Crystal	Symmetry	Method	Result
strontium nickel oxide (Sr4Ni3O9)	P321, #150	r2SCAN+U	electrons per atom (filled shells, Ni 3d) 8.0; band centre from the valence band top (filled shells, Ni 3d) -3.57 eV; electrons per atom (filled shells, O 2p) 5.1; band centre from the valence band top (filled shells, O 2p) -2.34 eV
barium iridium sulfide (Ba2Ir2S5)	P2_1/m, #11	r2SCAN	formation energy -1.18 eV/atom
HgAlAsSe	R3m	PBEsol+D3(BJ)	lowest optical phonon at the zone centre (negative if imaginary) 33.05 cm⁻¹
LaNiRhSi2	I-4m2	r2SCAN + spin-orbit coupling	orbital moments (spins along c, Ni) 0.040 μB